First-principles data

Within HSE06, AlHI2 (P21) is found to have a calculated minimum direct band gap of 3.66 eV and a bandgap calculated with spin–orbit coupling (SOC) of 3.47 eV.
Within rVV10, TiHfTaSe6 (P3m1) is found to have a calculated VBM–CBM gap of 0.0 eV.
Within HSE06, PdPtSc₂(110) surface (Fm3̄m, cubic) (9.2-Å-thick slab) (remark: doubtful: it includes the strain energy of another functional's geometry) is found to have a γ_surf of 1.3 J/m².
TaLiO₂ (P6₃/mmc, hexagonal) was studied in r2SCAN+D3(BJ), where its wavenumber of the lowest-lying optical phonon at the Brillouin zone centre (negative if imaginary) equals 57.64 1/cm, its average electronic part of the relative permittivity equals 7.376, its directionally averaged long-wavelength refractive index equals 2.716 and its birefringence (ne − no) equals -1.151.
Within r2SCAN+rVV10, InHgAsSe(101̄1) surface (R3m, rhombohedral) (terminated by a half-occupied layer of Se, with In beneath and, on the other side, terminated by a half-occupied layer of Se, with Hg beneath) is found to have an average surface energy of 0.70 J/m² and an isotropic part of the mean tensile surface stress of 0.8 N/m.
PoSe2 (Pbca) was studied in HSE06+D3, where its calculated VBM–CBM gap equals 1.3 eV.
Within r2SCAN, AlFeY (Amm2, orthorhombic) is found to have a Fe–Fe nearest-neighbor distance of 2.54 angstrom, an Al–Al nearest-neighbor distance of 2.67 angstrom, a shortest Fe–Al distance of 2.67 angstrom and a shortest Y–Fe distance of 3.05 angstrom.
Within r2SCAN, Fe₅VTa₂B₂ (P4/mbm, tetragonal) is found to have an absolute value of the nuclear quadrupole coupling constant of vanadium of 1.21 MHz, a highest ν_NQR(V) of 0.259 MHz, a zz component of the B electric-field-gradient tensor in its principal axis system of -0.23 ×10²¹ V/m², a B-site field-gradient asymmetry parameter of 0.62, an absolute value of the nuclear quadrupole coupling constant of boron of 0.228 MHz and a highest ν_NQR(B) of 0.121 MHz.
Within r2SCAN+U, lithium iron(III) diphosphate (P2₁, monoclinic) (calculated at 300 K) is found to have a frequency ω at which the normalized cumulative κL of 100 nm grains reaches 50% of 72 1/cm and a frequency ω at which the normalized cumulative κL of 100 nm grains reaches 90% of 198 1/cm.
Within HSE06, a Si-on-Ga antisite in GaAgSiSe₄ (I4̄, tetragonal) is found to have a (-1/+1) level relative to the valence band maximum of 2.08 eV and a (-1/+1) level's depth below the conduction band minimum of 0.56 eV.
Within r2SCAN, Ag₂TbSi₂ (I4/mmm, tetragonal) is found to have an elastic modulus c11 of 174 GPa, an elastic modulus c12 of 66.8 GPa, an elastic modulus c13 of 76.0 GPa, an elastic modulus c33 of 183 GPa, an elastic modulus c44 of 72.1 GPa and an elastic modulus c66 of 55.0 GPa.
Ba5SnGe2 (I4/mcm) was studied in r2SCAN, where its elastic modulus c11 equals 47.1 GPa, its elastic modulus c12 equals 17.5 GPa, its elastic modulus c13 equals 16.8 GPa, its elastic modulus c33 equals 36.4 GPa, its elastic modulus c44 equals 18.0 GPa and its elastic modulus c66 equals 20.8 GPa.
CdAg₂SiSe₃S (Cm, monoclinic) was studied in r2SCAN+rVV10, where its formation enthalpy equals -0.4 eV/atom.
C7H8BrNO2S (P21/c) was studied in r2SCAN+rVV10 shifted to the HSE06 gap, where its refractive index extrapolated to infinite wavelength equals 1.76, its high-frequency dielectric constant equals 3.09, its n at 589 nm equals 1.80, its long-wavelength birefringence equals 0.250, its birefringence at 589 nm equals 0.279 and its Abbe number Vd equals 27.
HgCu₂SiTe₃Se (Cm, monoclinic) was studied in r2SCAN+rVV10, where its bulk modulus equals 59 GPa.
Within r2SCAN+U, manganic fluoride (Pm3̄m, cubic) is found to have a L* of 89, a colour parameter a* of -21, a b* value of 30 and a CIELAB chroma C* of 36.